Formula  Symmetry  Functional  Remark  Result
tetragonal cesium iron zinc oxide Cs2Fe4Zn2O7  P4_2/mnm, tetragonal  PBE+U  -  unit cell volume 450.0 Å³; number of formula units Z 2
Y2VPO8  I-4m2  PET-OMAD-S (machine-learned potential)  -  unit cell volume (Z = 2) 300.9 Å³
orthorhombic manganese cobalt aluminum boride Mn2CoAl2B2  Cmmm, orthorhombic  PBEsol  -  unit cell volume (Z = 2) 134.7 Å³
orthorhombic AlB3N2P2  Amm2, orthorhombic  GFN1-xTB (tight binding)  doubtful: it relaxed to a cell whose proportions differ from the given one's by over 8%  unit cell volume (16 atoms) 176.5 Å³; volume per atom 11.03 Å³
tetragonal copper beryllium aluminum selenide CuBe2AlSe4  I-4, tetragonal  r²SCAN  -  unit cell volume 308.2 Å³; number of formula units Z 2; volume per atom 19.26 Å³
YMn6Sn6  P6/mmm  r²SCAN  -  unit cell volume (Z = 1) 255.6 Å³
orthorhombic erbium iridium silicide ErIrSi  Pnma, orthorhombic  r²SCAN  -  unit cell volume 209.3 Å³; number of atoms in the cell 12
Cu2PbTe3  Imm2  r²SCAN+SOC  -  unit cell volume 357.0 Å³; number of formula units Z 2